{"formula": "BiTh2TaO8", "sg": "I-42m", "xc": "r2SCAN", "mass per unit volume [g/cm^3]": 9.50, "E_compound − E_competing phases [meV/atom]": 93, "E_coh [eV per atom]": 6.95}
{"formula": "Sr3PbTe4", "sg": "No. 221", "case": "(310) surface plane", "xc": "r2SCAN+rVV10", "surface formation energy [J/m2]": 0.52}
{"formula": "LiUSiO5", "sg": "No. 15", "xc": "r2SCAN+U", "mean Bader atomic volume of lithium [Å³]": 3.6, "mean Bader atomic volume of uranium [Å³]": 15.5, "mean Bader atomic volume of silicon [Å³]": 2.9, "mean Bader atomic volume of oxygen [Å³]": 18.0}
{"formula": "Y3ScS6", "sg": "No. 146", "xc": "r2SCAN", "bulk modulus K [GPa]": 78}